Simulation summary

[DFT (r2SCAN)] Cr3PdN (space group P-4m2, #115): bulk modulus K = 148 GPa
[r²SCAN+rVV10] Re2TcI9 (space group P2_1/m, #11): bulk modulus K = 14 GPa
[DFT (r2SCAN)] ThIr2Si2 (space group P4/nmm, #129): bulk modulus K = 204 GPa
[DFT-PBEsol] Ag2GeSSe2 (space group Cmc2_1, #36): bulk modulus K = 54 GPa
[r²SCAN+rVV10] Ba2InO3Cl (space group P4/nmm): bulk modulus K = 79 GPa
[DFT (r2SCAN)] SrRh2IrGa4 (space group R-3m, #166): bulk modulus K = 100 GPa
[DFT (r2SCAN)] BaMg2Al2N4 (space group Cm, #8): bulk modulus K = 137 GPa
[SOGGA] CoPdSi (space group F-43m, #216): bulk modulus K = 200 GPa
[DFT-PBEsol] Ga2Al2BP5 (space group R3m, #160): bulk modulus K = 93 GPa
[DFT (r2SCAN)] BaCrS2 (space group P4/nmm, #129): bulk modulus K = 56 GPa
[DFT (r2SCAN)] La8AuIn2 (space group C2/m, #12): bulk modulus K = 39 GPa
[DFT (r2SCAN)] Ni3P2 (space group C2/m): bulk modulus K = 180 GPa
[PET-OMat-S (machine-learned potential)] CaCoMnGe2 (space group I-4m2): bulk modulus K = 86 GPa
[HSE12s+SOC] RbTlO (space group R3m, #160): bulk modulus K = 29 GPa
[r²SCAN+rVV10] Ga2Ge4O10(O2) (space group P-1): bulk modulus K = 52 GPa
[r²SCAN+rVV10] InAlO2 (space group Pna21): bulk modulus K = 61 GPa
[DFT (r2SCAN)] La6Ir3Au2 (space group C2/m, #12): bulk modulus K = 50 GPa
[DFT (r2SCAN)] Y2HfIr4Ga3 (space group P-4m2, #115): bulk modulus K = 146 GPa
[DFT (r2SCAN)] Al32O47 (space group P1, #1): bulk modulus K = 250 GPa
[DFT (r2SCAN)] Ti2Rh2BiSb (space group Pm, #6): bulk modulus K = 145 GPa
[r²SCAN+U] double perovskite LiLa2MoO6: bulk modulus K = 102 GPa
[DFT-PBEsol] TaNb2B4 (space group Immm, #71): bulk modulus K = 296 GPa
[r²SCAN+rVV10] La6SnP4 (space group Cmcm, #63): bulk modulus K = 64 GPa
[DFT (r2SCAN)] CaTi4S8 (space group C2/m, #12): bulk modulus K = 48 GPa